{"formula": "Ca3SnTe4", "sg": "P4/mmm", "case": "119Sn Mössbauer resonance", "xc": "r2SCAN+rVV10", "Sn IS vs. CaSnO3 or SnO2 [mm/s]": 3.65, "Mössbauer quadrupole splitting of tin [mm/s]": -0.43, "main component V_zz of the EFG tensor at Sn [×10²¹ V/m²]": 5.15, "quadrupole asymmetry parameter for tin": 0.00}
{"formula": "NbRuPd2", "sg": "P4/mmm", "xc": "DFT-r2SCAN", "reflectance at 450 nm [%]": 64, "reflectance at 550 nm [%]": 65, "reflectance at 633 nm [%]": 66, "reflectance at 650 nm [%]": 66}
{"formula": "NdOs2Al2B", "sg": "P4/mmm", "xc": "rev-vdW-DF2+U", "N(E) within ~0.2 eV of E_F [states/eV per atom]": 0.897, "spin polarisation of the electronic states near the Fermi level [%]": 54.75, "highest spin moment of any atom [μ_B]": 3.403}
{"formula": "α-MoCl3", "xc": "DFT-HSE06", "calculated E_g^dir [eV]": 3.63}
{"formula": "Ca3Te2Se", "sg": "Immm", "xc": "r2SCAN+rVV10", "shear modulus μ [GPa]": 30.0, "E-modulus [GPa]": 73.7, "transverse contraction ratio": 0.23, "crystallographic density D_x [g/cm3]": 4.21, "hydrostatic bulk modulus [GPa]": 44.9, "A^U": 0.48}
{"formula": "NbS4", "sg": "C2/c", "case": "(11-1) surface, ending in 3 S over S", "xc": "r2SCAN+rVV10", "azimuthally averaged tensile surface stress [N/m]": 0.0}
{"formula": "KU3O9", "sg": "Cmmm", "xc": "r2SCAN+U", "calculated E_g^dir [eV]": 1.46, "calculated band gap with SOC [eV]": 1.03}
{"formula": "ScPt2Zn3", "sg": "Cmmm", "xc": "DFT-PBEsol", "average volume per atom [Å3/atom]": 16}
{"formula": "MgFe3Ru3P4", "sg": "P-6m2", "xc": "DFT-r2SCAN", "shortest Fe–P distance [Å]": 2.27, "shortest Ru–P distance [Å]": 2.38, "shortest Mg–P distance [Å]": 2.77}
{"formula": "ZnO", "case": "Ag-on-Zn substitution", "xc": "r2SCAN, against HSE06's band edges", "acceptor transition level relative to the valence band maximum [eV]": 1.44, "deepest defect transition level, from the nearer of the VBM and CBM [eV]": 1.09, "defect emission peak energy [eV]": 0.44, "classical capture barrier [eV]": 0.07}
{"formula": "K3Rb3H4F2", "sg": "C2", "xc": "r2SCAN+D4+SOC", "E_form [eV/atom]": -1.2}
{"formula": "Ba3Pt7Al2", "sg": "R-3m", "xc": "DFT-r2SCAN", "unscreened intraband plasma energy [eV]": 3.30, "unscreened plasma energy (minimum over polarisation directions) [eV]": 2.86, "energy of the lowest-lying plasmon [eV]": 16.80, "plasmonic figure of merit −ε′/ε″ at 633 nm": 0.15, "solar absorptance α_s (opaque) [%]": 42, "T_lum (film thickness 10 nm) [%]": 27}
{"formula": "Sr4Ag2Mn3O8Se2", "sg": "I4/mmm", "xc": "DFT-r2SCAN", "average volume per atom [Å3/atom]": 15}
{"formula": "BaAgNbSe4", "sg": "P21/m", "xc": "DFT-HSE06", "high-frequency dielectric constant": 6.26, "refr. index": 2.50, "birefringence δ": 0.168, "R (below E_g)": 0.184, "electronic polarizability α_e [Å³ per formula unit]": 30.4}
{"formula": "rock-salt LaSe", "xc": "DFT-r2SCAN", "SC transition temperature (mu star = 0.10) [K]": 1.0, "SC transition temperature (mu star = 0.16) [K]": 0.23}
{"formula": "ZnCN2", "sg": "I-42d", "case": "N vacancy, in equilibrium with the phases into which the crystal would decompose", "xc": "r2SCAN with HSE06 band edges", "formation energy (E_F = E_g/2) [eV]": 2.11}